DFT results

We ran DFT-HSE06 on double perovskite Tl<sub>2</sub>NiMnO<sub>6</sub> (carriers: electrons) (remark: without spin-orbit coupling) and found that its smallest HSE06-calculated vertical energy difference between the electron band and the next band near the CB edge is 1.07 eV and its HSE06 minimum same-k energy spacing from the lowest conduction band to the next near the conduction band minimum (up to 5 eV) is 1.07 eV.